Computed values

Mg2SnSiN4 (I-4) | revTPSS (remark: doubtful: it includes the strain energy of another functional's geometry) | relative energy E_rel (reference: I-42m ordering) -22.16 meV atom⁻¹
ordered Cd0.25Hg0.75S (Amm2) | Stillinger-Weber (force field) | relative energy E_rel (reference: I-42m ordering) 0.023 meV atom⁻¹